At the DFT-r2SCAN level, Al4PtRuY2 (space group Amm2) shows a volume-specific absorption cross-section σ_abs/V of a small sphere in H₂O (400–700 nm) of 18 μm²/μm³ and a volume-specific absorption cross-section σ_abs/V of a small sphere in H₂O (700–1350 nm) of 6.1 μm²/μm³.

At the r²SCAN+rVV10 level, InSbTe2 (space group R-3m) shows a shear modulus of 26 GPa and a Young's modulus of 65 GPa.